Computed values

| Compound | Symmetry | Theory | ΔHf [eV per atom] |
|---|---|---|---|
| KTlCN2 | Cm | DFT (r2SCAN) | -0.22 |